With r²SCAN, we obtain for LaO2 [C2/m] a ρ of 5.83 g cm⁻³, an energy above the lowest-energy combination of other phases of 90 meV atom⁻¹ and a cohesive energy of 6.25 eV atom⁻¹.
Calculations on Ti4CN [P21/c] with r²SCAN yield a ρ of 4.74 g cm⁻³, an energy above the lowest-energy combination of other phases of 0 meV atom⁻¹, a cohesive energy of 6.30 eV atom⁻¹ and a density of states at the Fermi level of 0.53 per eV per atom.